First-principles data

Y2Pd3ZnSi4 in P-4m2
functional: r2SCAN
4d-projected electron count per Y site in the occupied bands: 2.2
occupied Y 4d band center relative to the Fermi level: -2.69 eV
4d-projected electron count per Pd site in the occupied bands: 9.2
occupied Pd 4d band center relative to the Fermi level: -4.43 eV
3d-projected electron count per Zn site in the occupied bands: 9.9
occupied Zn 3d band center relative to the Fermi level: -7.76 eV

thallium silver titanium bromide TlAgTiBr6 in P312, #149
functional: r2SCAN+rVV10
6s-projected electron count per Tl site in the occupied bands: 1.9
occupied Tl 6s band center relative to the valence band maximum: -4.01 eV
6p-projected electron count per Tl site in the occupied bands: 0.8
4d-projected electron count per Ag site in the occupied bands: 9.9
occupied Ag 4d band center relative to the valence band maximum: -2.31 eV
3d-projected electron count per Ti site in the occupied bands: 2.5